Computed values

1. C3 Sc1 Zr2 (space group No. 71): r2SCAN energy of formation -0.79 eV/atom
2. Lu14RhHfW8O48 (space group P2): r2SCAN energy of formation -3.15 eV/atom
3. Ta3Hf3GeSi2 (space group P-62m): PBEsol energy of formation -0.45 eV/atom
4. Fe1 Ni1 Pt1 (space group No. 44): r2SCAN energy of formation -0.23 eV/atom
5. In2 Ta1 Ti5 (space group No. 139): r2SCAN energy of formation -0.17 eV/atom
6. Re2Al (space group I4/mmm): BEEF-vdW, with its ensemble's spread energy of formation -0.25 eV/atom
7. K3NpSe4 (space group P2/c): r2SCAN+rVV10 energy of formation -1.45 eV/atom
8. 2H delafossite AuAlO<sub>2</sub>: r2SCAN energy of formation -2.08 eV/atom
9. Ac1 O3 Rh1 (space group No. 62): r2SCAN energy of formation -2.36 eV/atom
10. Mg3 Pt2 Zr2 (space group No. 166): r2SCAN energy of formation -0.73 eV/atom
11. Ag1 Ni4 Pd5 (space group No. 123): r2SCAN energy of formation 0.02 eV/atom
12. At8 Be1 Zn3 (space group No. 5): rVV10 energy of formation -0.52 eV/atom